Calculated properties

r²SCAN predicts that rhombohedral Na8CeSi6O18 (R-3m) has an E_above_hull of 12 meV atom⁻¹, an atomization energy per atom of 5.52 eV atom⁻¹ and a ρ of 3.07 g cm⁻³. r²SCAN+U gives cubic SrCu3O4 (Pm-3n) an E_above_hull of 68 meV atom⁻¹ and a ρ of 6.20 g cm⁻³. r²SCAN+rVV10 gives orthorhombic KAg2NbSe4 (Ama2) an E_above_hull of 21 meV atom⁻¹, an atomization energy per atom of 3.84 eV atom⁻¹ and a ρ of 4.75 g cm⁻³. r²SCAN+rVV10 gives triclinic C9H12BIO5 (P-1) an E_above_hull of 272 meV atom⁻¹, an atomization energy per atom of 4.69 eV atom⁻¹, a ρ of 2.04 g cm⁻³ and a formation enthalpy with spin-orbit coupling of -0.427 eV atom⁻¹.